Within r²SCAN+U, montroseite vanadium oxyhydroxide is found to have an energy lowering from the most stable collinear to a spiral spin structure of 0.0 meV per magnetic atom, a twist rate of the spin spiral of 0 ° per nm, a canting angle from collinear alignment of the spin spiral's closest spins that rotate relative to each other of 0.00 deg and a share of the cost of twisting the spins removed by exchange frustration of 65 %.

orthorhombic copper germanate in Pmma was studied in r²SCAN+U, where its energy lowering from the most stable collinear to a spiral spin structure equals 0.0 meV per magnetic atom, its twist rate of the spin spiral equals 0 ° per nm, its canting angle from collinear alignment of the spin spiral's closest spins that rotate relative to each other equals 0.00 deg and its share of the cost of twisting the spins removed by exchange frustration equals 80 %.